First-principles data

formula, space group, theory, remark, result
orthorhombic Y6Rh2Ge, Immm, r²SCAN, -, unscreened intraband plasma energy 1.84 eV; lowest bare plasma energy over all polarisations 1.57 eV; energy of the lowest plasmon mode 13.04 eV; solar absorptance of an opaque sample 45 %; visible light transmittance of a 10 nm film 25 %; spectral extent of optical hyperbolicity 0.00 eV
monoclinic Y4CoPd, C2/c, r²SCAN, -, Y 4d PDOS per atom integrated over occupied states 2.0; occupied Y 4d band centre relative to E_F -1.63 eV; Co 3d PDOS per atom integrated over occupied states 7.9; occupied Co 3d band centre relative to E_F -1.94 eV; Pd 4d PDOS per atom integrated over occupied states 9.3; occupied Pd 4d band centre relative to E_F -3.56 eV
orthorhombic KCaBr2Cl, Cmcm, r2SCAN+rVV10 shifted to the HSE06 gap, -, refractive index in the long-wavelength limit 1.71; high-frequency dielectric constant 2.94; index of refraction at 589 nm 1.74; static electronic birefringence 0.027; Δn(589 nm) 0.030; Abbe's number 40
tetragonal Ni9ZnAs2, P4/mmm, HSE06, -, calculated electronic band gap 0.00 eV
CaPt3As, I4mm, r²SCAN, -, Pt 5d PDOS per atom integrated over occupied states 9.0; occupied Pt 5d band centre relative to E_F -3.56 eV; As 4s PDOS per atom integrated over occupied states 1.7; occupied As 4s band centre relative to E_F -12.59 eV; As 4p PDOS per atom integrated over occupied states 3.6; occupied As 4p band centre relative to E_F -5.33 eV
Cs2Rb2IrO4, C2/m, r²SCAN, -, E above hull 8 meV per atom; E_coh 3.71 eV per atom; density 5.49 g/cm3; energy of formation including the spin-orbit interaction -1.338 eV per atom
Ba2PtZn3Ga4, P-4m2, r²SCAN, -, volume 21.8 Å^3/atom
BaRhSiN, P4/nmm, r²SCAN, -, single-crystal elastic constant C11 161 GPa; single-crystal elastic constant C12 81.7 GPa; single-crystal elastic constant C13 79.6 GPa; single-crystal elastic constant C33 159 GPa; single-crystal elastic constant C44 40.7 GPa; single-crystal elastic constant C66 79.8 GPa
tetragonal Al5AsSb4, I-4, PBEsol, -, harmonic average of the effective mass of holes over crystal directions 0.186 m0; shear modulus (VRH average) 30.49 GPa; aggregate Young's modulus Y (VRH) 77.61 GPa; elastic stiffness coefficient c11 91.47 GPa; elastic stiffness coefficient c12 36.35 GPa
Rb3P11, Pbcn, r2SCAN+rVV10, -, E above hull 0.0 meV per atom; E_coh 3.34 eV per atom; density 2.46 g/cm3
monoclinic Mg2Sc2MoWO8, C2/m, r²SCAN, not the ground state, lowest zone-center optical phonon frequency (negative if imaginary) -267.6 cm^-1
orthorhombic FeRh2Pt, Pmm2, r²SCAN, -, absolute local spin moment on Fe including SOC 3.35 μB; absolute local spin moment on Pt including SOC 0.25 μB; net spin magnetisation including spin-orbit coupling 4.03 μB per formula unit